Calculated properties

## SrZrN2 [R-3m, #166], p-type carriers
r2SCAN+SOC results
remark: The undoped crystal's own electrons and holes change the coefficient by 10 μV/K or more up to 10¹⁸ per cm³ at 600 K and up to 10¹⁹ at 900 K, and the second set's often at heavier doping and lower temperature too. Those values, of which some even have their sign reversed, hang on the gap, and on giving electrons and holes the same relaxation time. r2SCAN usually makes a gap too narrow. HSE06 gives these bands a gap of 1.15 eV
highest power factor over relaxation time (with a coefficient of at least 100 microvolt per K, 300 K): 6.6 ×10¹⁰ W/(m K² s)

## Cs2LiPuAt6 [Fm-3m, #225]
r2SCAN+rVV10 results
states at the Fermi level per eV per atom of its element (Pu 6d): 0.014
states at the Fermi level per eV per atom of its element (Pu 5f): 9.20
states at the Fermi level per eV per atom of its element (At 6p): 0.15

## TiV2O3(01-12) surface [P-3m1, #164]
DFT-r2SCAN results
work function: 2.71 eV

## NbRhS4 [Pmn21, #31]
r2SCAN+rVV10 results
energy above hull: 0.0 meV/atom
cohesive energy: 5.07 eV/atom
density: 4.67 g/cm³

## Ag2VPO6 [C2/m], +2% biaxial strain in the (100) plane, other dimensions held
DFT-HSE06 results
calculated band gap: 3.40 eV

## NaLi2Tl3Cu2In2S10 [C2]
DFT-r2SCAN results
density: 4.70 g/cm³
energy above competing phases: 29 meV/atom
cohesive energy: 3.32 eV/atom

## BaAg2In6 [P4/mmm, #123]
DFT-r2SCAN results
plasma frequency: 5.30 eV
rms Fermi velocity: 9.45 ×10⁵ m/s
resistivity times mean free path: 17.7 ×10⁻¹⁶ Ω m²
lowest plasma frequency: 3.51 eV
highest plasma frequency: 6.00 eV
resistivity times mean free path along best axis: 14.4 ×10⁻¹⁶ Ω m²

## AgSeF5 [Cc, #9]
DFT-r2SCAN results
volume: 14.4 Å³/atom

## ordered CuIn0.5Al0.5Se2 [I-4, #82], missing In atom
r2SCAN with HSE06 band edges results
remark: further charges may be stable
unpaired electrons (charge 0): 1
unpaired electrons (charge -2): 1
unpaired electrons (charge -3): 0.00

## Y4CoRh3 [P4/mmm, #123]
DFT-r2SCAN results
resistivity times mean free path along worst axis: 26.1 ×10⁻¹⁶ Ω m²
spin polarisation of current: 31 %

## LaMn2PN [Cmcm, #63]
DFT-r2SCAN results
net moment: 0.00 μB/atom

## Mg2Ge3O8 [P4332, #212]
G0W0@r2SCAN, with spin-orbit coupling where it matters, averaged at 300 K, over all directions results
mean hole mass by G0W0: 17.34 mₑ

## Mn2Sc2O7 [Fd-3m]
r2SCAN+U results
vibrational free energy (50 K): 74 meV/atom
vibrational free energy (100 K): 74 meV/atom
vibrational free energy (200 K): 67 meV/atom
vibrational free energy (298 K): 54 meV/atom
vibrational free energy (600 K): -21 meV/atom
vibrational free energy (1000 K): -176 meV/atom

## Zr5Ni4Al [P4/m, #83]
DFT-r2SCAN results
net moment: 0.00 μB/atom

## MoCr2B4 [Immm, #71]
DFT-r2SCAN results
bulk modulus: 253 GPa

## NiAs-type MnSb [P63/mmc], (21-30) surface
DFT-r2SCAN results
work function: 4.47 eV